First-principles data

Formula	Space group	Functional	Result
HfTiMo2N2	Imma	PBEsol	cell volume (24 atoms) 295.1 Å³
Rb2NbSeBrCl4	I4mm	r2SCAN+D3(BJ)-ATM	unit cell volume 527.9 Å³; number of formula units Z 2
monoclinic GeMgO$_6$Sc$_2$	P2$_1$/c	r2SCAN	cell volume 199.4 Å³; number of formula units Z 2; volume per atom 9.970 Å³
SrCaLa2Pt8	C2/m	r2SCAN+SOC	volume of the conventional unit cell (24 atoms) 547.3 Å³; volume per atom 22.80 Å³